[DFT-r2SCAN] CsSmS2 (R-3m): unit-cell volume (hexagonal axes) = 365.8 Å³, number of atoms in the cell = 12
[DFT-PBE] monoclinic CoMnB2 (P2_1/m): conventional cell volume = 64.33 Å³, number of formula units Z = 2
[DFT-HSE06] cubic RbKSe (F-43m): unit cell volume = 492.5 Å³, number of atoms in the cell = 12
[r²SCAN+rVV10] trigonal PbScIO6 (P312): cell volume V = 129.1 Å³, number of atoms in the cell = 9
[PBE+U] tetragonal TcMnBa2O6 (I4/mmm): unit cell volume = 277.8 Å³, number of formula units Z = 2
[PBE+D3] TlBiTe2 (R-3m): conventional cell volume (hexagonal axes) = 411.1 Å³, number of atoms in the cell = 12, volume per atom = 34.26 Å³
[LAK] tetragonal Al2AgTi (P4/mmm): conventional cell volume = 66.15 Å³, number of formula units Z = 1, volume per atom = 16.54 Å³
[DFT-r2SCAN] HfZr2TiN4 (P3m1): volume of the unit cell = 90.66 Å³, number of formula units Z = 1
[BLYP] orthorhombic V2Ag4O7 (Pbca) (remark: it relaxed far from the starting structure): conventional cell volume (208 atoms) = 3937 Å³
[DFT-r2SCAN] AgCu2Ge (Pm): volume of the unit cell = 113.9 Å³, number of formula units Z = 2, volume per atom = 14.24 Å³
[PET-OMat-S (machine-learned potential)] hexagonal TiS (P-6m2): unit-cell volume (2 atoms) = 29.83 Å³
[DFT-r2SCAN] monoclinic AgCdPt3 (P2/m): unit-cell volume = 161.6 Å³, number of atoms in the cell = 10
[DFT-PBEsol] monoclinic SiCO4 (Cc): volume of the unit cell (24 atoms) = 250.9 Å³
[PET-MAD-S 1.6 (machine-learned potential)] Sc3YGaN5 (Cmcm): unit cell volume = 469.4 Å³, number of formula units Z = 4, volume per atom = 11.74 Å³
[r²SCAN+rVV10] orthorhombic CuBaLi3Te3 (Pmm2): unit-cell volume (8 atoms) = 199.7 Å³
[DFT-r2SCAN] hexagonal Sc10Sb3Te3 (P-62m): unit cell volume (16 atoms) = 365.0 Å³
[PET-MAD-S 1.6 (machine-learned potential)] tetragonal GaScSr (P4/nmm): cell volume V (Z = 2) = 170.2 Å³, volume per atom = 28.36 Å³
[DFT-PBEsol] trigonal Al3NPAs (P3m1): cell volume = 210.4 Å³, number of atoms in the cell = 12
[MACE-MPA-0 (machine-learned potential)] Eu2Pt2Al5Ga (Amm2): conventional cell volume = 401.9 Å³, number of formula units Z = 2
[DFT-PBEsol] monoclinic Ga3In3As5P (Cm): volume of the unit cell (24 atoms) = 599.6 Å³
[DFT-PBEsol] orthorhombic NbSc2NaN4 (Fmm2): conventional cell volume (32 atoms) = 361.7 Å³
[DFT-PBEsol] RhSn (P213): conventional cell volume (8 atoms) = 135.0 Å³
[LAK] orthorhombic AlKSi (Pnma): unit cell volume = 267.4 Å³, number of formula units Z = 4
[DFT-PBE] rhombohedral YbNaSe2 (R-3m): unit cell volume (hexagonal axes) = 302.3 Å³, number of atoms in the cell = 12
[DFT (LDA)] SnSeTe (P21/m): conventional cell volume = 167.6 Å³, number of atoms in the cell = 6, volume per atom = 27.94 Å³
[DFT-r2SCAN] YFe2B2C (I4/mmm): cell volume V = 136.3 Å³, number of atoms in the cell = 12
[DFT-r2SCAN] orthorhombic Ag2Pd15Ca3 (Cmmm): volume of the unit cell (40 atoms) = 656.0 Å³
[DFT-r2SCAN] cubic GaAl3P4 (P-43m): cell volume V = 163.6 Å³, number of atoms in the cell = 8
[DFT-r2SCAN] orthorhombic Sn3NiMn2 (Cmmm): unit cell volume (12 atoms) = 233.9 Å³
[Stillinger-Weber (force field)] rhombohedral HgCd4Se5 (R3m): unit cell volume (hexagonal axes) = 833.2 Å³, number of formula units Z = 3
[DFT-r2SCAN] cubic Ti2C: conventional cell volume = 641.3 Å³, number of atoms in the cell = 48
[r²SCAN+rVV10] RbLa2AsS2 (P-3m1): cell volume V = 180.8 Å³, number of atoms in the cell = 6